First-principles data

Compound; Space group; Theory; Result
Y6SnSe3S2; C2/m; DFT-r2SCAN; "single-crystal elastic constant C44 80.0 GPa; single-crystal elastic constant C55 39.6 GPa; single-crystal elastic constant C66 32.3 GPa; single-crystal elastic constant C15 21.1 GPa; single-crystal elastic constant C25 -10.6 GPa; single-crystal elastic constant C35 -10.1 GPa"
BiScS3; R3c, No. 161; DFT-r2SCAN; enthalpy of formation -1.3 eV per atom